Computed values

compound  symmetry  system  functional  remark  result
Cs2RbBi  P63/mmc  -  r2SCAN+rVV10  -  distance between the nearest rubidium and bismuth atoms 3.73 Å; smallest cesium–cesium separation d_min 3.95 Å
gallium niobate  F-43m, No. 216  +1.5% uniaxial strain parallel to [110]  PBEsol  without LO-TO splitting  highest-frequency Γ mode without LO–TO splitting 1009 cm^-1
Sc5CoRu4  P4/mmm, No. 123  -  r2SCAN+SOC  -  magnetocrystalline anisotropy K -0.041 MJ/m³
Ti6WO15  P2_1/m, No. 11  (0 0 1) facet  HSE06, as a correction to r2SCAN+rVV10  -  surface ionisation energy calculated with HSE06 9.87 eV; EA (HSE06, most stable surface) 7.13 eV
a-AlO0.644N0.571  -  -  r2SCAN+rVV10  a learned potential made the glass  harmonic phonon specific heat at 100 K 0.199 J g⁻¹ K⁻¹; harmonic phonon specific heat at 150 K 0.371 J g⁻¹ K⁻¹; harmonic phonon specific heat at 200 K 0.530 J g⁻¹ K⁻¹; harmonic phonon specific heat at 250 K 0.664 J g⁻¹ K⁻¹; harmonic phonon specific heat at 300 K 0.771 J g⁻¹ K⁻¹; harmonic phonon specific heat at 400 K 0.918 J g⁻¹ K⁻¹
Y2MgCu3Ge4  P-4m2, No. 115  -  r2SCAN  -  principal EFG component V_zz at the Y site 4.15 ×10²¹ V/m²; η_Q(Y) 0.22; principal EFG component V_zz at the Mg site -0.62 ×10²¹ V/m²; η_Q(Mg) 0.00; Mg quadrupolar coupling magnitude 2.97 MHz; highest ν_NQR(Mg) 0.890 MHz
NiPt  Pmma, No. 51  (2 0 1) facet  r2SCAN  -  vacuum work function 5.0 eV
BiSb3Te3S3  Cm, No. 8  -  HSE06+SOC  -  intrinsic conductivity per relaxation time σ/τ at 300 K along the least conductive axis 0.0012 ×10¹⁸ per Ω m s; intrinsic conductivity per relaxation time σ/τ at 600 K along the least conductive axis 0.045 ×10¹⁸ per Ω m s; intrinsic conductivity per relaxation time σ/τ at 900 K along the least conductive axis 0.20 ×10¹⁸ per Ω m s
BaLuO6Br  P312, No. 149  -  PBEsol+D3  -  volume per atom 16 Å³ per atom
Sr2VS4  Pnma, No. 62  -  r2SCAN  -  DOS at the Fermi level 0.25 per eV per atom
HfZr2TiN4  P4mm, No. 99  -  PET-OMat-S (machine-learned potential)  -  lowest ω_opt(Γ) (< 0 if imaginary) 113.4 cm^-1
Ba6Sr2RhPd  Fm-3m, No. 225  -  r2SCAN  -  mean Bader atomic volume of barium 41.5 Å3; mean Bader atomic volume of strontium 83.7 Å3; mean Bader atomic volume of rhodium 43.7 Å3; mean Bader atomic volume of palladium 44.4 Å3
ZnBeO2  I-42d  -  HSE06  -  calculated E_g^dir 4.60 eV
Ca6AgGa2  P4_2/mnm, No. 136  -  r2SCAN  -  mean Bader atomic volume of calcium 18.2 Å3; mean Bader atomic volume of silver 36.1 Å3; mean Bader atomic volume of gallium 59.6 Å3
dimolybdenum carbide  R-3m, No. 166  -  r2SCAN  -  imaginary dielectric function ε_2 (interband only) at 3 eV 22; imaginary dielectric function ε_2 (interband only) at 5 eV 14
C7H6INO4S  P2_1/c, No. 14  -  r2SCAN+rVV10  -  formation energy relative to the convex hull 281 meV/atom; cohesive energy per atom 4.78 eV/atom; volumetric mass density 2.30 g/cm^3; ΔE_f with SOC -0.340 eV/atom
copper(I) hexafluorophosphate  Fm-3m, No. 225  -  r2SCAN  -  conduction-band density-of-states effective mass 0.57 m₀; effective density of states at the conduction band edge at 300 K 1.1e+19 cm⁻³; splitting between the lowest and second-lowest conduction bands 4.63 eV; hole effective mass m_h* 12 m₀; density of states effective mass of holes 31 m₀; effective density of states for holes at T = 300 K 4.3e+21 cm⁻³
Gd3As2Te  P-3m1, No. 164  -  r2SCAN+rVV10  -  volume per atom 27 Å³ per atom
Ba2Ir2Sn2B  C2/m, No. 12  -  r2SCAN  -  position of the reflectivity dip 630 nm; R at the reflectance dip 37 %
Li7CoN4  P4_2/nmc, No. 137  -  r2SCAN  -  principal EFG component V_zz at the Co site 2.28 ×10²¹ V/m²; η_Q(Co) 0.00; Co quadrupolar coupling magnitude 23.1 MHz; highest ν_NQR(Co) 4.96 MHz; principal EFG component V_zz at the N site 5.60 ×10²¹ V/m²; η_Q(N) 0.22
zinc uranate  Cmmm, No. 65  -  r2SCAN  -  calculated SOC-corrected minimum direct gap 1.81 eV
TaO2  I41/a  -  r2SCAN+SOC  The undoped crystal's own electrons and holes change the coefficient by 10 μV/K or more up to 10¹⁸ per cm³ at 300 K, up to 10²⁰ at 600 K and up to 10²⁰ at 900 K, and the second set's often at heavier doping and lower temperature too. Those values, of which some even have their sign reversed, hang on the gap, and on giving electrons and holes the same relaxation time. r2SCAN usually makes a gap too narrow. HSE06 gives these bands a gap of 1.07 eV  undoped thermopower S at 300 K with relaxation time inversely proportional to the DOS -645 μV K⁻¹; undoped thermopower S at 600 K with relaxation time inversely proportional to the DOS -344 μV K⁻¹; undoped thermopower S at 900 K with relaxation time inversely proportional to the DOS -251 μV K⁻¹
C11H10BF2IN2  P-1, No. 2  -  r2SCAN+rVV10  -  energy offset between the first and second valence bands 0.01 eV
CaInAlCl2F4  C2, No. 5  -  LDA  -  hole effective mass m_h* harmonically averaged over directions 0.888 m₀; mixing energy relative to CaInAlF6 and CaInAlCl6 in the P312 structure -27.26 meV/atom